Simulation summary

Formula & Space group & Case & Theory & Result \\
\hline
barium nickelate & Pnma, #62 & temperature: 300 & r²SCAN & κL,c(300 K) from DFT (r2SCAN) + phonon BTE 3.14 W/m·K \\
B2AsP & I-42d, #122 & temperature: 300 & r²SCAN & κL,c(300 K) from DFT (r2SCAN) + phonon BTE 261.54 W/m·K; r2SCAN gain in phonon thermal conductivity at room temperature with all elements monoisotopic 4.3 % \\
calcite-type aluminum orthoborate & - & temperature: 300 & r²SCAN & κL,c(300 K) from DFT (r2SCAN) + phonon BTE 42.51 W/m·K \\
Pb2SnTa4O13 & Cm & temperature: 300 & r²SCAN & κL,c(300 K) from DFT (r2SCAN) + phonon BTE 1.24 W/m·K \\
Zn2BeO3 & Cmc21, #36 & temperature: 300 & r2SCAN+rVV10 & κL,c(300 K) from DFT (r2SCAN) + phonon BTE 22.48 W/m·K \\
In2SbP & P-4m2 & temperature: 300 & r2SCAN+rVV10 & κL,c(300 K) from DFT (r2SCAN) + phonon BTE 6.87 W/m·K \\
Ag2SiTe3 & Cmc21, #36 & temperature: 300 & r2SCAN+rVV10 & κL,c(300 K) from DFT (r2SCAN) + phonon BTE 0.59 W/m·K \\
AgMg2GaSe4 & Pmn21, #31 & temperature: 300 & r2SCAN+rVV10 & κL,c(300 K) from DFT (r2SCAN) + phonon BTE 1.99 W/m·K \\
LiCu3Ge2O6 & R-3c & temperature: 300 & r²SCAN & κL,c(300 K) from DFT (r2SCAN) + phonon BTE 13.08 W/m·K; r2SCAN gain in phonon thermal conductivity at room temperature with all elements monoisotopic 2.6 % \\
BaPt2S3 & P41212, #92 & temperature: 300 & r²SCAN & κL,c(300 K) from DFT (r2SCAN) + phonon BTE 1.26 W/m·K \\
BaGe2As2 & P42mc, #105 & temperature: 300 & r²SCAN & κL,c(300 K) from DFT (r2SCAN) + phonon BTE 1.46 W/m·K \\
CdTe2 & Pa-3, #205 & temperature: 300 & r2SCAN+rVV10 & κL,c(300 K) from DFT (r2SCAN) + phonon BTE 0.79 W/m·K \\
CaB6O4N4 & C2/c, #15 & temperature: 300 & r²SCAN & κL,c(300 K) from DFT (r2SCAN) + phonon BTE 3.33 W/m·K \\